Calculated properties

* rhombohedral Ba₈Rh₃O [No. 166]: r2SCAN+rVV10 (remark: metallic, and in good metals electrons carry most of the heat) bulk over shear modulus 2.66, longitudinal sound speed 2.12 km/s, transverse sound speed 1.06 km/s, mean sound speed 1.19 km/s, Debye temperature 104 K, minimum lattice thermal conductivity 0.20 W/(m K)
* rhombohedral Sc₂SiS [No. 166]: r²SCAN (remark: metallic, and in good metals electrons carry most of the heat) bulk over shear modulus 1.79, longitudinal sound speed 6.77 km/s, transverse sound speed 3.83 km/s, mean sound speed 4.26 km/s, Debye temperature 474 K, minimum lattice thermal conductivity 1.1 W/(m K)